DFT results

compound, symmetry, experiment, theory, result
NaMnCl3, #148, "Néel temperature = 6.5 K (single crystal), Curie-Weiss temperature = 0 K (ilmenite type, single crystal, Curie-Weiss fit above 60 K, magnetic susceptibility)", r²SCAN+U, Neel temperature 9.2 K; mean field temperature 16 K; Curie Weiss temperature 14 K; magnon bandwidth 3.3 meV; fastest magnon speed 0.19 km/s; slowest magnon speed 0.14 km/s
CaCoN, P42/mmc, -, r2SCAN, Neel temperature 627 K; mean field temperature 1310 K; Curie Weiss temperature -733 K; magnon bandwidth 523 meV; fastest magnon speed 180 km/s; slowest magnon speed 42 km/s
La2Mg4CoIr, Amm2, -, r2SCAN, Neel temperature 154 K; mean field temperature 281 K; Curie Weiss temperature 277 K; magnon bandwidth 151 meV
LaCo2Zn5, #71, -, r2SCAN, Neel temperature 410 K; mean field temperature 516 K; magnon bandwidth 333 meV; fastest magnon speed 66 km/s
Co2FeGeO6, R3, -, r²SCAN+U, Neel temperature 111 K; mean field temperature 146 K; Curie Weiss temperature 8.5 K; magnon bandwidth 24 meV; fastest magnon speed 5.0 km/s; slowest magnon speed 4.0 km/s
Zr2Fe2Rh2GaAl, P-4m2, -, r2SCAN, Neel temperature 592 K; mean field temperature 732 K; Curie Weiss temperature -584 K; magnon bandwidth 234 meV; fastest magnon speed 77 km/s
Tl2WCl6, #139, -, r²SCAN+U+rVV10, Neel temperature 21 K; mean field temperature 27 K; Curie Weiss temperature -31 K; magnon bandwidth 7.5 meV; fastest magnon speed 5.8 km/s; slowest magnon speed 3.6 km/s